crystal & case & theory & remark & result \\
\hline
WSi$_{2}$/BP(110) metal-semiconductor junction & - & r²SCAN with HSE06 band edges & this method failed a lab check: a barrier's change between two contacts on one III–V crystal; this method failed a lab check: a barrier's change between two nitrides or other such compounds on Si or Ge & Schottky barrier to the conduction band 1.42 eV; Schottky barrier to the valence band 0.524 eV \\
ErS/6H-SiC(0001) metal-semiconductor junction & - & r²SCAN with HSE06 band edges & this method failed its lab check; 4f levels left out & Schottky barrier to the conduction band 0.94 eV; Schottky barrier to the valence band 1.96 eV \\
Au(110)/CaIn$_{2}$P$_{2}$(10$\bar{1}$0) Schottky contact & - & r²SCAN+rVV10 with HSE06 band edges & this method failed a lab check: a barrier's change between two metals on one substrate & Schottky barrier to the conduction band 1.46 eV; Schottky barrier to the valence band -0.322 eV \\
BaNb$_{4}$O$_{6}$(100)/NaYS$_{2}$(10$\bar{1}$4) Schottky contact & - & r²SCAN+rVV10 with HSE06 band edges & this method failed a lab check: a barrier's change between two metals on one substrate & Schottky barrier to the conduction band 1.00 eV; Schottky barrier to the valence band 2.18 eV \\
NbB$_{2}$(10$\bar{1}$1)/monoclinic Al$_{2}$O$_{3}$(100) Schottky contact & - & r²SCAN+rVV10 with HSE06 band edges & this method failed a lab check: a barrier's change between two metals on one substrate & Schottky barrier to the conduction band 2.39 eV; Schottky barrier to the valence band 4.25 eV \\
P6/mmm YGa2(11-20) on Pbam Pb3O4(110) & - & r²SCAN+rVV10 with HSE06 band edges & this method failed a lab check: a barrier's change between two metals on one substrate & Schottky barrier to the conduction band -0.01 eV; Schottky barrier to the valence band 1.76 eV \\
Ag/BeTe(110) metal-semiconductor junction & - & r²SCAN with HSE06 band edges & this method failed a lab check: a barrier's change between two contacts on one III–V crystal; this method failed a lab check: a barrier's change between two nitrides or other such compounds on Si or Ge & Schottky barrier to the conduction band 1.88 eV; Schottky barrier to the valence band 0.53 eV \\
Nb$_{4}$O$_{5}$(100)/cubic ZnS(110) Schottky contact & - & r²SCAN+rVV10 with HSE06 band edges & this method failed a lab check: a barrier's change between two metals on one substrate & Schottky barrier to the conduction band 1.43 eV; Schottky barrier to the valence band 1.98 eV \\
BiTi$_{8}$O$_{7}$(010)/MgMoN$_{2}$(0001) Schottky contact & - & r²SCAN+rVV10 with HSE06 band edges & this method failed a lab check: a barrier's change between two metals on one substrate & Schottky barrier to the conduction band 1.48 eV; Schottky barrier to the valence band -0.20 eV \\
PdSb$_{2}$/β-Ga$_{2}$O$_{3}$(001) metal-semiconductor junction & - & r²SCAN with HSE06 band edges & this method failed its lab check & Schottky barrier to the conduction band 1.22 eV; Schottky barrier to the valence band 2.96 eV \\
Ti$_{3}$InN(100)/SiC(110) (F$\bar{4}$3m) Schottky contact & - & r²SCAN+rVV10 with HSE06 band edges & this method failed a lab check: a barrier's change between two metals on one substrate & Schottky barrier to the conduction band 0.575 eV; Schottky barrier to the valence band 1.65 eV \\
Er$_{3}$Si$_{5}$/Si(110) metal-semiconductor junction, with Al segregated at the interface & - & r²SCAN with HSE06 band edges & this method failed its lab check; 4f levels left out & Schottky barrier to the conduction band 0.70 eV; Schottky barrier to the valence band 0.42 eV \\
BaSi6 on AlN(000-1) & - & r²SCAN with HSE06 band edges & this method failed its lab check & Schottky barrier to the conduction band 1.49 eV; Schottky barrier to the valence band 4.12 eV \\
Bi_Ge or Bi_Si substitutional defect at the NiSi$_{0.5}$Ge$_{0.5}$(010)/Si$_{0.5}$Ge$_{0.5}$(001) interface & impurity sheet density 1.62×10¹⁴ cm⁻² & DFT (r2SCAN) & an idealized interface; this method failed its lab check & electron SBH 0.38 eV; p-type Schottky barrier height 0.22 eV \\
Lu$_{3}$Si$_{5}$/Si(110) metal-semiconductor junction, with Au segregated at the interface & - & r²SCAN with HSE06 band edges & this method failed its lab check & Schottky barrier to the conduction band 0.44 eV; Schottky barrier to the valence band 0.68 eV \\
TiRu on α-Ga2O3(11-20) & - & r²SCAN with HSE06 band edges & this method failed its lab check & Schottky barrier to the conduction band 0.34 eV; Schottky barrier to the valence band 4.28 eV \\